{"compound": "PtMgSi", "space_group": "Pnma, no. 62", "system": "(100) surface", "method": "r2SCAN", "surface energy [J/m2]": 1.10}
{"compound": "TiZnAl", "space_group": "P63/mmc", "method": "PBEsol", "remark": "doubtful", "density of states within about 0.2 eV of the Fermi level [states/eV per atom]": 0.509}
{"compound": "PbB5O7F3", "space_group": "Cmc21, no. 36", "method": "r2SCAN", "highest phonon frequency [cm-1]": 1499, "highest longitudinal phonon frequency at gamma [cm-1]": 1479, "mean phonon frequency [cm-1]": 606, "Debye temperature of the mean phonon frequency [K]": 1162, "widest phonon gap [cm-1]": 89, "zero point energy [meV/atom]": 112.7}
{"compound": "C15H9BF2O3", "space_group": "P-1, no. 2", "method": "r2SCAN+rVV10", "volume [Å³/atom]": 9.7}
{"compound": "Ba2SrF8", "space_group": "C2/m", "method": "r2SCAN", "rms displacement at 298 K (F, a) [Å]": 0.138, "rms displacement at 298 K (F, b) [Å]": 0.125, "rms displacement at 298 K (F, c) [Å]": 0.128}
{"compound": "SrTlCl3", "space_group": "Cmcm, no. 63", "method": "HSE06", "calculated band gap [eV]": 4.89}
{"compound": "Yb(NH2)2", "space_group": "I41/amd", "method": "r2SCAN", "unscreened plasma energy of free electrons [eV]": 1.40, "least unscreened plasma energy over polarisations [eV]": 1.29, "lowest plasmon [eV]": 0.92, "width of clear window above plasmon [eV]": 0.19, "sunlight absorbed by an opaque piece [%]": 85, "daylight through a 10 nm film [%]": 80}
{"compound": "AlCsSi", "space_group": "P4/nmm, no. 129", "method": "r2SCAN+rVV10", "unscreened plasma energy of free electrons [eV]": 2.13, "least unscreened plasma energy over polarisations [eV]": 0.36, "lowest plasmon [eV]": 0.63, "width of clear window above plasmon [eV]": 0.00, "sunlight absorbed by an opaque piece [%]": 63, "daylight through a 10 nm film [%]": 38}
{"compound": "Ni2CsF6", "space_group": "Fd-3m, no. 227", "method": "r2SCAN", "magnetisation [T]": 0.27, "spin polarisation at Fermi level [%]": 100}
{"compound": "HgGaSbSe", "space_group": "R3m", "method": "PBEsol+D3(BJ)", "volume [Å³/atom]": 27.6}
{"compound": "film of amorphous SrO on GaP", "method": "r2SCAN with hybrid band edges", "remark": "a learned potential made the glass; this method failed its lab check", "electron barrier [eV]": 0.47, "hole barrier [eV]": 1.418}
{"compound": "ordered Sn0.5Ge1.5O3", "space_group": "R3, no. 146", "method": "LDA", "remark": "doubtful: it includes the strain energy of another functional's geometry", "formation energy [eV/atom]": -1.70}
{"compound": "GaFe4Hf5", "space_group": "P4/mmm, no. 123", "method": "PET-OMat-S (machine-learned potential)", "elastic constant C44 [GPa]": 57.33, "Poisson's ratio (Hill average)": 0.319, "longitudinal speed of sound in a polycrystal [km/s]": 4.296, "transverse speed of sound in a polycrystal [km/s]": 2.213, "elastic Debye temperature [K]": 292.4}
{"compound": "Nb14TaSb", "space_group": "P4/mmm, no. 123", "method": "r2SCAN", "interband ε2 (0.5 eV)": 96, "interband ε2 (0.75 eV)": 78, "interband ε2 (1 eV)": 48, "interband ε2 (1.25 eV)": 35, "interband ε2 (1.5 eV)": 26, "interband ε2 (2 eV)": 19}
{"compound": "Co2Hf3Sc", "space_group": "Pmc21, no. 26", "method": "r2SCAN", "permittivity at 633 nm (ε1)": 5.5, "permittivity at 633 nm (ε2)": 23}
{"compound": "Rh2NiF12", "space_group": "P-1, no. 2", "method": "r2SCAN+U+rVV10", "elastic constant (C45) [GPa]": 2.7, "elastic constant (C46) [GPa]": -1.5, "elastic constant (C56) [GPa]": -4.6}
{"compound": "Rb2TeI4", "space_group": "I4/mmm, no. 139", "method": "r2SCAN+rVV10", "electron mass (in the ab plane) [m_e]": 0.34, "electron mass (along c) [m_e]": 14}
{"compound": "La5Pb3P", "space_group": "P63/mcm", "method": "r2SCAN", "resistivity times mean free path along worst axis [×10⁻¹⁶ Ω m²]": 328}
{"compound": "UAuCsS3", "space_group": "Cmcm, no. 63", "method": "r2SCAN+rVV10", "electron effective mass [m_e]": 2.90}
{"compound": "niobium oxynitride (NbON)", "space_group": "Fdd2, no. 43", "method": "r2SCAN", "energy above hull [meV/atom]": 71, "cohesive energy [eV/atom]": 6.60, "density [g/cm³]": 6.30}
{"compound": "amorphous ZnO-doped In2O3 (16.5 mol% ZnO)", "method": "r2SCAN+rVV10", "remark": "a learned potential made the glass; this method failed its lab check; its conductivities tend to be low", "Allen-Feldman thermal conductivity (600 K) [W/(m K)]": 0.937}
{"compound": "Pd2AgB", "space_group": "R3m", "method": "r2SCAN", "width of hyperbolic range [eV]": 0.07, "mean interband ε2 from 800 to 2500 nm": 12}
{"compound": "SnPb2Rb3Cl9", "space_group": "P-3m1, no. 164", "method": "r2SCAN+rVV10", "electrons per atom (filled shells, Rb 4p)": 6.0, "band centre from the valence band top (filled shells, Rb 4p) [eV]": -11.78, "electrons per atom (filled shells, Pb 6s)": 1.9, "band centre from the valence band top (filled shells, Pb 6s) [eV]": -7.49, "electrons per atom (filled shells, Pb 6p)": 1.3, "electrons per atom (filled shells, Sn 5s)": 1.9}
{"compound": "Sc2SiSe", "space_group": "P4/mmm, no. 123", "method": "r2SCAN", "nearest neighbours (Sc–Se) [Å]": 2.72, "nearest neighbours (Sc–Si) [Å]": 2.72}